{"compound": "Sc-Zr-Ga compound ScZrGa₆", "space_group": "P4/mmm, tetragonal", "method": "r2SCAN", "theoretical band-gap energy [eV]": 0.0}
{"compound": "barium lead scandium oxide (BaPbSc₄O₈)", "space_group": "F4̄3m, cubic", "method": "PBEsol", "E_form [eV per atom]": -3.1}
{"compound": "Na3PaI2Cl6", "space_group": "C2/m", "method": "r²SCAN+rVV10", "energy above the hull (EAH) [meV/atom]": 55, "energy of cohesion [eV per atom]": 3.65, "density [g/cm³]": 3.41, "energy of formation including the spin-orbit interaction [eV per atom]": -1.897}
{"compound": "Ba-Ir compound Ba₅Ir₂", "space_group": "C2/c, monoclinic", "method": "r2SCAN", "resistivity–mean free path product along the worst axis [×10⁻¹⁶ Ω m²]": 57.2}
{"compound": "C₂₀H₄₀CoN₄O₁₂", "space_group": "P1̄, triclinic", "method": "r²SCAN+rVV10", "Co atomic magnetic moment μ(Co) [μ_B]": 2.59}
{"compound": "lanthanum aluminum oxide (La₄Al₂O₉)", "space_group": "P2₁/c, monoclinic", "system": "Al-on-La antisite, 4e site (0.47, 0.58, 0.19)", "method": "r²SCAN with HSE06 band edges", "remark": "further charges may be stable", "unpaired electron count at charge 0": 0.00, "unpaired electron count at charge -1": 1, "unpaired electron count at charge -2": 0.00}
{"compound": "barium calcium iridium oxide (Ba₃CaIr₂O₉)", "space_group": "P3̄m1, trigonal", "method": "r2SCAN", "first-neighbor distance r(Ir–O) [Å]": 1.92, "first-neighbor distance r(Ca–O) [Å]": 2.24, "first-neighbor distance r(Ba–O) [Å]": 2.88}
{"compound": "Na5AlS4", "space_group": "P21/m", "method": "HSE06", "theoretical band-gap energy [eV]": 3.8}
{"compound": "praseodymium aluminum nitride (Pr₃AlN)", "space_group": "Pm3̄m, cubic", "system": "neutral N vacancy", "method": "r²SCAN+rVV10", "remark": "4f moments left out", "total magnetic moment difference (cell with one vacancy minus perfect cell) [μ_B]": 0.00}
{"compound": "La-Rh-Zn compound La₂RhZn₃", "space_group": "Pmm2, orthorhombic", "method": "r2SCAN", "perceptual lightness L*": 80, "CIELAB a* (+ red, − green)": 4, "color parameter b*": 3, "C*ab": 5}
{"compound": "InAl3As4", "space_group": "P-43m", "system": "As 3d core level, reference: arsenic, in space group 166", "method": "r2SCAN", "binding energy with respect to the top of the valence band [eV]": 39.93, "binding energy shift ΔEB [eV]": -1.77, "initial-state contribution to the core-level shift [eV]": -2.23, "screening correction to the initial-state core-level shift [eV]": 0.46}
{"compound": "cesium copper titanium fluoride (Cs₂Cu₃TiF₁₂)", "space_group": "P2₁/c, monoclinic", "method": "r²SCAN+U", "F 2p orbital occupancy per atom": 5.7, "F 2p-band center vs. VBM (occupied states) [eV]": -2.81}
{"compound": "Ba2LaCu2CoO7", "space_group": "Pmmm", "method": "r²SCAN+U", "bulk modulus B0 [GPa]": 120}
{"compound": "indium gallium zinc oxide (InGaZnO₄)", "space_group": "P2/m, monoclinic", "system": "N replacing O next to W replacing In, compositionally ordered alloy", "method": "r2SCAN", "remark": "N_O–W_In(+7) has rearranged away from the named sites; N_O–W_In(+7) may not be converged", "metastable charge-state transition level (7+/6+) referenced to the VBM [eV]": -0.39}
{"compound": "LiZnPSe₄", "space_group": "I4̄, tetragonal", "method": "r²SCAN+rVV10", "density [g/cm³]": 4.09, "E_hull (compound itself excluded from the hull) [meV/atom]": 23, "energy of cohesion [eV per atom]": 3.12}
{"compound": "titanium telluride (TiTe₂)", "space_group": "Fd3̄m, cubic", "experiment": "TiTe2 (P-3m1): formation enthalpy -50.9 kcal/mol", "method": "PET-OMAD-S (machine-learned potential)", "E_form [eV per atom]": -0.7}
{"compound": "bismuth palladium oxide (BiPd₃O₆)", "space_group": "Cmmm, orthorhombic", "method": "r2SCAN", "reflectivity for light of wavelength 450 nm [%]": 36, "reflectivity for light of wavelength 550 nm [%]": 37, "reflectivity for light of wavelength 633 nm [%]": 36, "reflectivity for light of wavelength 650 nm [%]": 38}
{"compound": "rubidium thallium lanthanum sulfide (Rb₄TlLa₃S₈)", "space_group": "R3̄m, rhombohedral", "method": "r²SCAN+rVV10", "theoretical Eg (with SOC) [eV]": 0.70}
{"compound": "Y-Hf-Zn compound YHf₂Zn₉", "space_group": "R3̄m, rhombohedral", "method": "r2SCAN", "theoretical band-gap energy [eV]": 0.0}
{"compound": "CS₂", "space_group": "Pbcn, orthorhombic", "method": "EV93", "hole eff. mass (directional harmonic avg.) [m0]": 1.623}
{"compound": "magnesium titanium oxide (Mg₂TiO₄)", "space_group": "P4₁22, tetragonal", "system": "Al replacing Mg, 4a site at x = 0, y = 0.25, z = 0, growth conditions giving the lowest defect formation energy", "method": "r²SCAN with HSE06 band edges", "remark": "further charges may be stable", "defect formation energy E^f for a mid-gap Fermi level [eV]": -1.38}
{"compound": "technetium oxide (Tc₂O₇)", "space_group": "Pbca, orthorhombic", "method": "r²SCAN+rVV10", "electric field gradient Vzz at Tc [×10²¹ V/m²]": 3.05, "EFG asymmetry parameter η at the Tc site": 0.84, "absolute value of eQV_zz/h at the technetium nucleus [MHz]": 9.52, "highest zero-field quadrupole resonance frequency of the Tc nuclei [MHz]": 1.49}
{"compound": "Cd₂MgSTe₂", "space_group": "P3m1, trigonal", "method": "PBEsol+D3(BJ)", "cell volume per atom [Å³ per atom]": 30}
{"compound": "Sr₆SbAs₂I₃", "space_group": "C2/m, monoclinic", "method": "r²SCAN+rVV10", "electric field gradient Vzz at Sb [×10²¹ V/m²]": 5.14, "EFG asymmetry parameter η at the Sb site": 0.01, "absolute value of eQV_zz/h at the antimony nucleus [MHz]": 67.5, "highest zero-field quadrupole resonance frequency of the Sb nuclei [MHz]": 20.3, "electric field gradient Vzz at As [×10²¹ V/m²]": 3.77, "EFG asymmetry parameter η at the As site": 0.01}
{"compound": "silver potassium manganese telluride (AgKMnTe₂)", "space_group": "I4̄m2, tetragonal", "method": "r2SCAN", "hole eff. mass (directional harmonic avg.) [m0]": 0.568, "largest single-site spin moment (m_max) [μ_B]": 4.226}
{"compound": "niobium nickel silicide (NbNiSi₂)", "space_group": "P4/nmm, tetragonal", "method": "r2SCAN", "density [g/cm³]": 6.28, "E_hull (compound itself excluded from the hull) [meV/atom]": 29, "energy of cohesion [eV per atom]": 5.69, "DOS at the Fermi level [per eV per atom]": 0.34}
{"compound": "MgGeN₂", "space_group": "I4̄2d, tetragonal", "system": "native Ge interstitial, equilibrated with the crystal's decomposition phases", "method": "r²SCAN with HSE06 band edges", "remark": "further charges may be stable", "defect formation energy ΔHD,q (q = +2, EF = EV) [eV]": 2.33, "defect formation energy ΔHD,q (q = +1, EF = EV) [eV]": 5.02, "defect formation energy ΔHD,q (q = 0, EF = EV) [eV]": 8.34}
{"compound": "scandium gallium oxide (Sc₃GaO₆)", "space_group": "R3̄, rhombohedral", "system": "Ni replacing Sc, defect formation energy minimized over growth conditions", "method": "r²SCAN with HSE06 band edges", "defect formation energy E^f for a mid-gap Fermi level [eV]": 0.53}
{"compound": "K-Zn-In compound KZnIn₆", "space_group": "P4/mmm, tetragonal", "method": "r2SCAN", "electric field gradient Vzz at K [×10²¹ V/m²]": 0.26, "EFG asymmetry parameter η at the K site": 0.00, "absolute value of eQV_zz/h at the potassium nucleus [MHz]": 0.376, "highest zero-field quadrupole resonance frequency of the K nuclei [MHz]": 0.188, "electric field gradient Vzz at Zn [×10²¹ V/m²]": 0.09, "EFG asymmetry parameter η at the Zn site": 0.00}
{"compound": "ZrCu2Al4", "space_group": "P21/m", "method": "r2SCAN", "electric field gradient Vzz at Zr [×10²¹ V/m²]": 5.01, "EFG asymmetry parameter η at the Zr site": 0.52, "absolute value of eQV_zz/h at the zirconium nucleus [MHz]": 21.3, "highest zero-field quadrupole resonance frequency of the Zr nuclei [MHz]": 6.11}
{"compound": "B2 LiAu", "method": "r2SCAN", "imaginary part of the interband dielectric function at 0.5 eV": 20, "imaginary part of the interband dielectric function at 0.75 eV": 22, "imaginary part of the interband dielectric function at 1 eV": 28, "imaginary part of the interband dielectric function at 1.25 eV": 35, "imaginary part of the interband dielectric function at 1.5 eV": 29, "imaginary part of the interband dielectric function at 2 eV": 14}
{"compound": "Ir-Hf-Ga compound Ir₂HfGa", "space_group": "P4/mmm, tetragonal", "method": "r2SCAN", "first-neighbor distance r(Ir–Ga) [Å]": 2.75, "first-neighbor distance r(Ir–Hf) [Å]": 2.75}